| Compound | Space group | Functional | Remark | Result |
|---|---|---|---|---|
| CuC10N4H4S4Cl2 | P-1, no. 2 | r2SCAN+rVV10 | may be too low, without LO-TO splitting | highest phonon frequency 3234 cm-1 |
| NdBi2O4I | P4/mmm, no. 123 | DFT (r2SCAN) | - | highest phonon frequency 537 cm-1; mean phonon frequency 238 cm-1; Debye temperature of the mean phonon frequency 456 K; widest phonon gap 7 cm-1; zero point energy 44.2 meV/atom; isochoric specific heat at 298 K 0.230 J/(g K) |